With r2SCAN, we obtain for ScNi3Ga2 in P63/mmc a volume of 13.4 Å³/atom.
Calculations on intermetallic Hf₃Cu₂Au in P4mm, #99 with r2SCAN yield a volume of 17.7 Å³/atom.
Calculations on the zirconium cadmium nitride Zr₂CdN in Cmcm, #63 with r2SCAN yield a volume of 17.0 Å³/atom.
With PBEsol, we obtain for Ca3Sc2Cr2As2O5 in I4/mmm a volume of 14.9 Å³/atom.
Calculations on intermetallic SrNiZnAl₂ in I4mm, #107 with PET-OMat-S (machine-learned potential) yield a volume of 19.5 Å³/atom.
With LDA, we obtain for the palladium platinum hydride PdPtH₆ in R-3, #148 (+0.8% biaxial strain in the (10-10) plane) a volume of 7.7 Å³/atom.
With r2SCAN, we obtain for ordered CaBiO₂I₀.₂₅Br₀.₂₅Cl₀.₅ in Cm, #8 a volume of 20.0 Å³/atom.
With r2SCAN+rVV10, we obtain for the rubidium praseodymium promethium selenide Rb₂PrPmSe₄ in P2/m, #10 a volume of 32.2 Å³/atom.
Calculations on the barium indium chloride BaInCl₃ in P2₁/m, #11 with r2SCAN+rVV10 yield a volume of 31.6 Å³/atom.
Calculations on the strontium ruthenium nickel silicide SrRuNiSi₂ in I-4m2, #119 with MACE-MPA-0 (machine-learned potential) yield a volume of 17.7 Å³/atom.
With MEAM (force field), we obtain for intermetallic CoPd₅ in P-62m, #189 (+0.75% biaxial strain in the (10-10) plane) a volume of 14.1 Å³/atom.
Calculations on Au7AgCuSn3 in Imm2 (-1.2% uniaxial strain along [010]) with MACE-MPA-0 (machine-learned potential) yield a volume of 19.1 Å³/atom.